SrZnBi2(105) surface in I4/mmm / r2SCAN+rVV10 / surface energy per unit area: 0.60 J/m2